Simulation summary

r2SCAN with HSE06 band edges predicts that Ce vacancy in CeHf3O8 (space group P-1) (in the growth that favours it most) has a formation energy with Fermi level at valence band top (charge -3) of 11.30 eV and a formation energy with Fermi level at valence band top (charge -4) of 13.13 eV.
r2SCAN+rVV10 predicts that Sr3Ge2P4 (space group #14) has an elastic constant (C11) of 97.2 GPa, an elastic constant (C12) of 25.2 GPa, an elastic constant (C13) of 38.0 GPa, an elastic constant (C22) of 99.3 GPa, an elastic constant (C23) of 37.4 GPa and an elastic constant (C33) of 93.9 GPa.
r2SCAN + spin-orbit coupling gives NbMnNiPt (space group #47) an orbital moments (spins along c, Nb) of -0.020 μB and an orbital moments (spins along c, Pt) of 0.015 μB.
r2SCAN with HSE06 band edges gives Ca_Ba in Ba2CaPd3O6 (space group #69) (8f site at (0.25, 0.25, 0.25), most favorable growth conditions for the defect) (remark: further charges may be stable) a formation energy with Fermi level at valence band top (charge 0) of 1.01 eV.
r2SCAN+rVV10 gives C8H20Cl4N2Pb (space group #14) an energy above hull of 116 meV/atom, a cohesive energy of 3.97 eV/atom, a density of 2.17 g/cm³ and a formation energy with spin-orbit coupling of -0.353 eV/atom.
DFT (r2SCAN) gives Hf2CuAuGa2 (space group #156) an interband ε2 (0.5 eV) of 0.58, an interband ε2 (0.75 eV) of 20, an interband ε2 (1 eV) of 35, an interband ε2 (1.25 eV) of 21, an interband ε2 (1.5 eV) of 20 and an interband ε2 (2 eV) of 24.
AM05 gives an atomically thin sheet of ZrSnS4 an electron affinity of 6.29 eV.
r2SCAN + spin-orbit coupling predicts that NaTlMoBr6 (space group #163) has an orbital moments (spins along c, Br) of 0.005 μB.
r2SCAN shifted to the HSE06 gap predicts that Pb2Gd2O7 (space group Fd-3m) has a refractive index at long wavelengths of 2.19, an electronic permittivity of 4.80, a refractive index at 589 nm of 2.29, an onset of direct absorption at 1 per μm of 2.95 eV, a computed onset above band gap of 0.69 eV and an onset of direct absorption at 10 per μm of 3.52 eV.
DFT (r2SCAN) predicts that BaPtAuBiSb (space group #11) has a shortest distance between two atoms of 2.697 Å.
r2SCAN+U predicts that BaPuCl4 (space group #15) has an electrons per atom (filled shells, Ba 5p) of 5.8, a band centre from the valence band top (filled shells, Ba 5p) of -14.26 eV, an electrons per atom (filled shells, Pu 6d) of 1.4, an electrons per atom (filled shells, Pu 5f) of 5.7, a band centre from the valence band top (filled shells, Pu 5f) of -0.60 eV and an electrons per atom (filled shells, Cl 3p) of 5.6.
RPA@r2SCAN gives RbLiZnS2 (space group #119) (remark: doubtful: it includes the strain energy of another functional's geometry) a formation energy of -1.42 eV per atom.